Computed values

Calculations on hexagonal LiIO3 with r2SCAN+U yield a share of the heat-carrying phonons' scattering that is by four-phonon collisions at 300 K by the Boltzmann equation in r2SCAN+U of 10.9 %.